Compound, Space group, Method, Result
barium manganese nitride BaMnN3, "Cmcm, no. 63", DFT-r2SCAN, Fermi-level DOS projected onto Ba 5d orbitals (per eV per Ba atom) 0.055; Fermi-level DOS projected onto Mn 3d orbitals (per eV per Mn atom) 0.40; Fermi-level DOS projected onto N 2p orbitals (per eV per N atom) 0.12
BaBe2VF8, R-3, r2SCAN+U, separation of the two highest valence bands in the VBM spin channel 0.04 eV
strontium zinc silicide Sr4Zn3Si, "Pmm2, no. 25", DFT-r2SCAN, electric field gradient Vzz at Si -1.91 ×10²¹ V/m²; EFG asymmetry parameter η at the Si site 0.17
Ir-Al compound Ir4Al, "I4/m, no. 87", DFT-r2SCAN, incompressibility 310 GPa